DFT results

Calculations on TaN in P6_3/mmc with r²SCAN yield a cell volume V (4 atoms) of 42.38 Å³. Calculations on LiHSe in Pmc21 with GGA-PBEsol yield a cell volume of 212.1 Å³ and a number of formula units Z of 4. With GGA-PBE, we obtain for BaCrSb2 in I4/mmm a unit cell volume of 487.2 Å³ and a number of formula units Z of 4. Calculations on Fe2CoPt in P4/mmm with r²SCAN yield a unit cell volume of 50.76 Å³ and a number of formula units Z of 1. With r²SCAN, we obtain for C15 TaV2 a cell volume V (24 atoms) of 359.0 Å³. With DFT-LDA, we obtain for ordered CdS0.8Te0.2 in R3m a unit cell volume (hexagonal axes) of 772.2 Å³ and a number of atoms in the cell of 30. Calculations on V3Al in Pm-3n with GGA-PBEsol yield a unit cell volume (Z = 2) of 107.3 Å³ and a volume per atom of 13.41 Å³. With HSE12s, we obtain for Sc2Pd2CuAu in Amm2 a unit cell volume of 204.1 Å³, a number of atoms in the cell of 12 and a volume per atom of 17.01 Å³. With GGA-PBEsol, we obtain for Sr4AsP in Cmcm a conventional cell volume of 734.6 Å³, a number of atoms in the cell of 24 and a volume per atom of 30.61 Å³. With r²SCAN, we obtain for Ir3B2 in Imma a cell volume V of 234.2 Å³ and a number of formula units Z of 4. Calculations on MnGa in Cmcm with r2SCAN+rVV10 yield a volume of the unit cell (8 atoms) of 115.1 Å³. Calculations on GaP with GGA-PBE yield a unit cell volume of 166.9 Å³ and a number of atoms in the cell of 8. Calculations on TlMn4O8 in Cm with r²SCAN yield a unit cell volume of 283.1 Å³ and a number of atoms in the cell of 26. With PET-MAD-S 1.6 (machine-learned potential), we obtain for GeSi3O8 in P2/m a unit cell volume of 97.99 Å³ and a number of formula units Z of 1. With r²SCAN, we obtain for Li2BaCaH6 in Fm-3m a conventional cell volume of 447.8 Å³ and a number of formula units Z of 4. With PET-OMat-S (machine-learned potential), we obtain for Li3Cu3PAs in P3m1 a cell volume V (Z = 1) of 110.6 Å³.